{"formula": "Mg3MnAu6", "sg": "P21/m", "xc": "DFT (r2SCAN)", "energy above hull [meV/atom]": 25, "cohesive energy [eV/atom]": 3.35, "states at Fermi level [per eV per atom]": 0.32, "unenhanced Sommerfeld coefficient [mJ/(mol K²)]": 7.6, "density [g/cm³]": 12.57, "formation energy with spin-orbit coupling [eV/atom]": -0.465}
{"formula": "intermetallic YSc2Mg6", "sg": "#191", "xc": "DFT (r2SCAN)", "energy above hull [meV/atom]": 40, "cohesive energy [eV/atom]": 2.52, "states at Fermi level [per eV per atom]": 0.76, "unenhanced Sommerfeld coefficient [mJ/(mol K²)]": 16.20, "density [g/cm³]": 2.46}
{"formula": "intermetallic TaRhPd2", "sg": "#123", "xc": "DFT (r2SCAN)", "energy above hull [meV/atom]": 27, "cohesive energy [eV/atom]": 5.91, "states at Fermi level [per eV per atom]": 0.14, "unenhanced Sommerfeld coefficient [mJ/(mol K²)]": 1.36, "density [g/cm³]": 13.81, "formation energy with spin-orbit coupling [eV/atom]": -0.513}
{"formula": "V3(P2O7)2", "sg": "#14", "xc": "r2SCAN+U", "energy above hull [meV/atom]": 27, "states at Fermi level [per eV per atom]": 0.48, "unenhanced Sommerfeld coefficient [mJ/(mol K²)]": 23.9, "density [g/cm³]": 3.35}
{"formula": "sodium cerium plutonium selenide (NaCePu2Se4)", "sg": "#10", "xc": "r2SCAN+rVV10", "energy above hull [meV/atom]": 15, "cohesive energy [eV/atom]": 4.88, "states at Fermi level [per eV per atom]": 0.49, "unenhanced Sommerfeld coefficient [mJ/(mol K²)]": 9.20, "density [g/cm³]": 7.66, "formation energy with spin-orbit coupling [eV/atom]": -1.881}
{"formula": "lanthanum palladium gallium silicide (LaPdGa2Si)", "sg": "#44", "xc": "DFT (r2SCAN)", "energy above hull [meV/atom]": 16, "cohesive energy [eV/atom]": 4.45, "states at Fermi level [per eV per atom]": 0.24, "unenhanced Sommerfeld coefficient [mJ/(mol K²)]": 2.90, "density [g/cm³]": 7.22}
{"formula": "scandium hafnium nitride (Sc5HfN6)", "sg": "#12", "xc": "DFT (r2SCAN)", "energy above hull [meV/atom]": 0.0, "cohesive energy [eV/atom]": 6.80, "states at Fermi level [per eV per atom]": 0.13, "unenhanced Sommerfeld coefficient [mJ/(mol K²)]": 3.6, "density [g/cm³]": 5.93, "formation energy with spin-orbit coupling [eV/atom]": -2.196}
{"formula": "barium aluminum antimonide (BaAl2Sb2)", "sg": "#166", "xc": "r2SCAN+rVV10", "energy above hull [meV/atom]": 52, "cohesive energy [eV/atom]": 3.64, "states at Fermi level [per eV per atom]": 0.03, "unenhanced Sommerfeld coefficient [mJ/(mol K²)]": 0.35, "density [g/cm³]": 4.59, "formation energy with spin-orbit coupling [eV/atom]": -0.581}
{"formula": "Ni3Pd2Cu", "sg": "C2/m", "xc": "DFT (r2SCAN)", "energy above hull [meV/atom]": 56, "cohesive energy [eV/atom]": 4.33, "states at Fermi level [per eV per atom]": 0.88, "unenhanced Sommerfeld coefficient [mJ/(mol K²)]": 12.42, "density [g/cm³]": 10.2}
{"formula": "ordered ScTe0.75Se0.25", "sg": "#65", "xc": "DFT (r2SCAN)", "energy above hull [meV/atom]": 73, "cohesive energy [eV/atom]": 4.58, "states at Fermi level [per eV per atom]": 0.62, "unenhanced Sommerfeld coefficient [mJ/(mol K²)]": 2.92, "density [g/cm³]": 5.49, "formation energy with spin-orbit coupling [eV/atom]": -1.396}
{"formula": "K4CuPu3O12", "sg": "Im-3m", "xc": "DFT (r2SCAN)", "energy above hull [meV/atom]": 73, "cohesive energy [eV/atom]": 4.88, "states at Fermi level [per eV per atom]": 0.18, "unenhanced Sommerfeld coefficient [mJ/(mol K²)]": 8.6, "density [g/cm³]": 6.40, "formation energy with spin-orbit coupling [eV/atom]": -2.399}
{"formula": "intermetallic La2CuSn3", "sg": "#69", "xc": "DFT (r2SCAN)", "energy above hull [meV/atom]": 27, "cohesive energy [eV/atom]": 4.29, "states at Fermi level [per eV per atom]": 0.36, "unenhanced Sommerfeld coefficient [mJ/(mol K²)]": 5.16, "density [g/cm³]": 7.04, "formation energy with spin-orbit coupling [eV/atom]": -0.700}
{"formula": "CuNiS2", "sg": "Pmn21", "xc": "DFT (r2SCAN)", "energy above hull [meV/atom]": 15, "cohesive energy [eV/atom]": 3.99, "states at Fermi level [per eV per atom]": 0.37, "unenhanced Sommerfeld coefficient [mJ/(mol K²)]": 3.44, "density [g/cm³]": 5.10}
{"formula": "Y3CoSn", "sg": "P21/m", "xc": "DFT (r2SCAN)", "energy above hull [meV/atom]": 43, "cohesive energy [eV/atom]": 4.54, "states at Fermi level [per eV per atom]": 0.44, "unenhanced Sommerfeld coefficient [mJ/(mol K²)]": 5.20, "density [g/cm³]": 5.72, "formation energy with spin-orbit coupling [eV/atom]": -0.470}
{"formula": "HfTa5Mn4", "sg": "P4/mmm", "xc": "DFT (r2SCAN)", "energy above hull [meV/atom]": 57, "cohesive energy [eV/atom]": 5.96, "states at Fermi level [per eV per atom]": 0.50, "unenhanced Sommerfeld coefficient [mJ/(mol K²)]": 11.8, "density [g/cm³]": 14.19, "formation energy with spin-orbit coupling [eV/atom]": -0.069}
{"formula": "intermetallic VNi5Al4", "sg": "#123", "xc": "DFT (r2SCAN)", "energy above hull [meV/atom]": 22, "cohesive energy [eV/atom]": 4.79, "states at Fermi level [per eV per atom]": 0.53, "unenhanced Sommerfeld coefficient [mJ/(mol K²)]": 12.4, "density [g/cm³]": 6.34}